## Cs2ScGaS4 in Fddd
r2SCAN+rVV10 results
distance to the convex hull: 86 meV/atom
cohesive energy (E_coh): 4.20 eV per atom
mass per unit volume: 3.31 g/cm³

## BiIn₇Sb₂Te₆ in C2
HSE06 results
magnetic moment per atom: 0.00 μ_B/atom

## EuMn₂O₃ in P3̄m1
r2SCAN+U results
reflectance at 450 nm: 16 %
reflectance at 550 nm: 14 %
reflectance at 633 nm: 12 %
reflectance at 650 nm: 12 %

## Se₃SnTeZn₂ in Cm
HISS+SOC results
directionally averaged hole effective mass (harmonic mean): 0.292 m0
Zn₂SnSe₄–Zn₂SnTe₄ mixing energy (P4̄2m endmembers as reference): 10.88 meV/atom

## Cl₆Ge₂NaTl in C2/c
r2SCAN+rVV10 results
calculated smallest direct gap: 3.51 eV
calculated SOC-corrected band gap: 3.45 eV

## Br₂Pb₂S in Cmcm, 2D slab, 1L
rev-vdW-DF2 results
cleaving energy: 0.42 J/m^2

## (101̄1)-oriented P₃Sc₇ surface in P6₃mc, Sc termination above 2 Sc and Sc₂P₂
r2SCAN results
work function: 2.99 eV

## AlGa₃P₄ in I4̄2m, electrons in the conduction band
r2SCAN + SOC results
Seebeck coefficient S at T = 900 K and doping concentration 1e+18 cm⁻³: -678 uV/K
Seebeck coefficient S at T = 900 K and doping concentration 1e+19 cm⁻³: -480 uV/K
Seebeck coefficient S at T = 900 K and doping concentration 1e+20 cm⁻³: -287 uV/K
Seebeck coefficient S at T = 900 K and doping concentration 1e+21 cm⁻³: -126 uV/K

## GaPt₂Zn in P4/mmm
r2SCAN results
per-atom electron population of the occupied Ga(4p) states: 2.5
E_F-referenced center of mass of the occupied Ga 4p partial DOS: -5.17 eV

## amorphous Co70P17C7B6
r2SCAN results
remark: a learned potential made the glass
vibrational specific heat (harmonic, T = 500 K): 0.491 J/(g K)
vibrational specific heat (harmonic, T = 600 K): 0.500 J/(g K)

## FeMg₃O₈Si₂ in P2₁/c
r2SCAN+U results
C11: 319 GPa
C12: 77.2 GPa
C13: 79.0 GPa
C22: 201 GPa
C23: 78.7 GPa
C33: 232 GPa

## C15 GdPt₂
PBE+D3 results
spin magnetic moment μ_S on the gadolinium atom: 6.94 μB

## Br₆Li₂Th in P3̄1m
r2SCAN+rVV10 shifted to the HSE06 gap results
direct absorption edge (α = 1 μm⁻¹): 5.51 eV
calculated offset of the absorption onset above the band gap: 0.18 eV
direct absorption edge (α = 10 μm⁻¹): 5.65 eV
direct optical absorption coefficient α at λ = 589 nm: 0.00 per μm
η_max of an ideal 0.5 μm thick solar cell (direct transitions only): 0.0 %

## CsU(AsO4)2 in P-3m1
r2SCAN+U results
m_e* (DOS): 5.6 m0
N_c at room temperature: 3.3e+20 cm⁻³
spacing of the two lowest conduction bands in the spin channel of the CBM: 0.12 eV
hole density-of-states effective mass: 27 m0
hole effective density of states (Nv) at room temperature: 3.5e+21 cm⁻³
separation of the two highest valence bands in the VBM spin channel: 0.36 eV

## Cl₆Ni₂Pb in P3̄1m
DD-RSH-CAM results
largest atomic spin magnetic moment: 1.801 μB

## SSe₂Te₃Zn₆ in Pmm2
r2SCANh results
calculated band gap E_g: 2.07 eV